Calculated properties

* Sm3Rh4Sn13 in Pm-3n: DFT (r2SCAN) 11 component of the elastic stiffness tensor in Voigt notation 167 GPa, 12 component of the elastic stiffness tensor in Voigt notation 56.5 GPa, 44 component of the elastic stiffness tensor in Voigt notation 43.4 GPa
* uranium ruthenium boride URu₄B₄ in I4₁/acd: DFT (r2SCAN) number of electrons in occupied 6d states per U atom 2.6, band center ε_6d − E_F of occupied U states -3.90 eV, number of electrons in occupied 5f states per U atom 2.8, band center ε_5f − E_F of occupied U states -1.21 eV, number of electrons in occupied 4d states per Ru atom 7.1, band center ε_4d − E_F of occupied Ru states -3.42 eV